Simulation summary

Mn2Co5SiB2 [P4/mbm, #127] by phonons alone in PBEsol, with the spins held in order, at 300 K -> phonon-limited electron mean free path at 300 K 4.1 nm, ρ_ph(300 K) 65.22 uOhm cm